Simulation summary

AMSET, without screening, in r2SCAN with spin-orbit coupling predicts that Y₃GaS₆ in Cmc2₁, No. 36 (temperature: 900, carriers: electrons, doping: 19) has a μe (AMSET, 900 K) of 3 cm2/V·s, a Seebeck coefficient calculated with AMSET at 900 K and an electron concentration of 10¹⁹ cm⁻³ of -510 μV K⁻¹ and a maximum n-type power factor at 900 K (AMSET) of 6.4 μW/(cm K²).
AMSET without the carriers' screening of phonons (r2SCAN's bands fitted to HSE06's, with spin-orbit coupling) predicts that GaAsSe₄ in I-4, No. 82 (temperature: 900, bands: hse06, carriers: electrons, doping: 19) has a μe (AMSET, 900 K) of 12 cm2/V·s, an electron drift mobility along the second-best axis at T = 900 K from AMSET of 11 cm2/V·s, a fraction of electron scattering due to polar phonons in the pure crystal at 900 K of 99 %, an inverse electron lifetime due to polar phonons in the impurity-free crystal at 900 K of 226.7 per ps, an electron drift mobility μ computed using AMSET at a carrier density of 10¹⁹ cm⁻³ and 900 K of 11 cm2/V·s and an AMSET n-type conductivity at 900 K for n = 10¹⁹ cm⁻³ of 18 S/cm.